DFT results

According to r2SCAN+rVV10 shifted to the HSE06 gap, TlGdSiS4 [P2_1, #4] has a static index of refraction (electronic only) of 2.39, an electronic contribution to the dielectric constant of 5.71, a RI at 589 nm of 2.50, a Δn (long-wavelength limit) of 0.039, a birefringence Δn at 589 nm of 0.042 and a V-number of 16.
According to r2SCAN+U shifted to the HSE06 gap, MnPd2F8 [C2/c, #15] has a static index of refraction (electronic only) of 2.08, an electronic contribution to the dielectric constant of 4.32, a RI at 589 nm of 2.52, a Δn (long-wavelength limit) of 0.274, a birefringence Δn at 589 nm of 0.660 and a photon energy at which the direct absorption coefficient reaches 1 μm⁻¹ of 2.25 eV.